DFT results

DFT-PBEsol predicts that gallium(III) nitride has a unit cell volume (Z = 2) of 45.48 Å³.

hybrid DFT (HSE06) gives ordered K$_{0.25}$Na$_{0.75}$CuS [C2/m] a volume of the conventional unit cell (24 atoms) of 462.1 Å³.

DFT (r2SCAN) predicts that Y$_{2}$Au$_{3}$In$_{5}$ [Cmc2$_{1}$] has a unit cell volume (40 atoms) of 905.6 Å³.

DFT (r2SCAN) predicts that Sr$_{3}$Lu$_{4}$O$_{9}$ [R3] has a volume of the unit cell (hexagonal axes, Z = 3) of 735.4 Å³.

DFT (r2SCAN) gives FeNiSi [F$\bar{4}$3m] a unit-cell volume (Z = 4) of 160.6 Å³.

DFT-PBEsol gives Zr$_{3}$Nb$_{3}$C$_{4}$ [C2] a unit cell volume of 276.2 Å³ and a number of formula units Z of 2.

SevenNet-0 (machine-learned potential) predicts that Li$_{2}$Tl$_{2}$SiS$_{6}$ [Cc] has a cell volume V (Z = 4) of 1042 Å³.

DFT-PBE gives rock salt titanium monocarbide [Fm$\bar{3}$m] a volume of the conventional unit cell (Z = 4) of 81.51 Å³ and a volume per atom of 10.19 Å³.

MACE-MPA-0 (machine-learned potential) gives IrCoPbO$_{6}$ [P$\bar{3}$1m] a cell volume of 221.9 Å³ and a number of formula units Z of 2.

DFT (r2SCAN) predicts that CaIrGaZn [R3m] has a unit-cell volume (hexagonal axes) of 248.9 Å³ and a number of formula units Z of 3.

B3LYP gives BaSn2S5 [Pccn] a cell volume (Z = 4) of 899.2 Å³.

DFT (LDA) predicts that WTaS$_{2}$Te$_{2}$ [Pm] has a unit cell volume (Z = 2) of 261.9 Å³.

DFT-PBEsol gives Nb$_{3}$C$_{2}$ [P4/mbm] a cell volume of 118.4 Å³, a number of atoms in the cell of 10 and a volume per atom of 11.84 Å³.

r2SCAN+D4 predicts that NaBa2Cu3S5 [C2/m] has a cell volume of 926.2 Å³ and a number of atoms in the cell of 44.

DFT (r2SCAN) gives Ta8Ag [I4/mmm] a cell volume of 323.1 Å³ and a number of atoms in the cell of 18.

MS0 predicts that Sr$_{2}$LuAsO$_{6}$ [C2/m] has a volume of the unit cell (Z = 2) of 255.5 Å³.